Simulation summary

orthorhombic CsMnFeTe$_{3}$ (cesium manganese iron telluride) (C222$_{1}$) | r2SCAN+rVV10 | unit cell volume 781.4 Å³ | number of atoms in the cell 24
trigonal Bi$_{6}$Hf$_{9}$Te$_{16}$ (bismuth hafnium telluride) (P-3) | r2SCAN+rVV10 | unit cell volume 1000 Å³ | number of atoms in the cell 31
trigonal GaAlP$_{2}$ (gallium aluminum phosphide) (P3m1) | SevenNet-0 (machine-learned potential) | unit cell volume 83.45 Å³ | number of formula units Z 1
trigonal Ga$_{5}$BAs$_{6}$ (P3m1) | PBEsol | unit cell volume 257.8 Å³ | number of formula units Z 1
rhombohedral SnPbSTe (R3m) | PBE | unit cell volume (hexagonal axes, 12 atoms) 359.7 Å³ | volume per atom 29.98 Å³
rhombohedral ordered Ta$_{0.75}$Nb$_{0.25}$Te$_{2}$ (R-3m) | rVV10 | unit cell volume (hexagonal axes) 1023 Å³ | number of atoms in the cell 36
GeSc2STe3 (R3m) | rVV10 | unit cell volume (hexagonal axes) 569.4 Å³ | number of formula units Z 3
monoclinic Ca-Mg-Co-Rh compound Ca$_{2}$MgCoRh (C2/c) | HSE06 (remark: doubtful) | unit cell volume (Z = 4) 449.8 Å³
tetragonal Li-Sn compound Li$_{2}$Sn$_{5}$ (P4/mbm) | PBE+D3(BJ) | unit cell volume 322.3 Å³ | number of atoms in the cell 14
hexagonal Ir$_{2}$B (iridium boride) (P6$_{3}$/mmc) | r2SCAN | unit cell volume 70.98 Å³ | number of formula units Z 2
zinc-blende Sn$_{0.5}$Ge$_{0.5}$ | AM05 | unit cell volume (8 atoms) 231.4 Å³
NbAl2Ir (P4/mmm) | PET-MAD-S 1.6 (machine-learned potential) | unit cell volume 60.30 Å³ | number of formula units Z 1
triclinic SrV$_{2}$P$_{2}$O$_{8}$F$_{2}$ (P1) | r2SCAN+U | unit cell volume 183.6 Å³ | number of formula units Z 1
rhombohedral ZrCoSi$_{2}$ (zirconium cobalt silicide) (R-3m) | PET-OMat-S (machine-learned potential) | unit cell volume (hexagonal axes, 12 atoms) 175.5 Å³ | volume per atom 14.62 Å³
orthorhombic Cu$_{2}$BaS$_{2}$ | r2SCAN | unit cell volume (Z = 4) 385.2 Å³
monoclinic ordered Ta$_{0.5}$Nb$_{0.5}$Bi (Pc) | PBEsol | unit cell volume 178.8 Å³ | number of atoms in the cell 8
monoclinic Hg$_{2}$FeSeTe$_{2}$ (C2/m) | MACE-MPA-0 (machine-learned potential) (remark: doubtful: the cells may differ in a second way, such as a distortion that only some of them made, so their differences needn't come from the stated change) | unit cell volume 643.6 Å³ | number of atoms in the cell 24
Na2SrTa2O7 (I4/mmm) | r2SCAN | unit cell volume (Z = 2) 314.9 Å³ | volume per atom 13.12 Å³
BiGeTaO6 (Cc) | r2SCAN+rVV10 | unit cell volume (Z = 4) 478.1 Å³ | volume per atom 13.28 Å³
Y3AlO (Pm-3m) | MACE-MPA-0 (machine-learned potential) | unit cell volume (5 atoms) 107.8 Å³
Si2Te (P-1) | r2SCAN+U+rVV10 | unit cell volume 153.2 Å³ | number of formula units Z 2 | volume per atom 25.54 Å³
FrHgF4 (C2/c) | r2SCAN | unit cell volume (Z = 4) 498.5 Å³ | volume per atom 20.77 Å³
orthorhombic Ba-Ag-Zn compound BaAg$_{5}$Zn$_{2}$ (Immm) | PBEsol | unit cell volume 323.3 Å³ | number of formula units Z 2 | volume per atom 20.21 Å³
tetragonal GeSc$_{2}$Se$_{2}$Te$_{2}$ (I-4m2) | PBEsol | unit cell volume 352.6 Å³ | number of atoms in the cell 14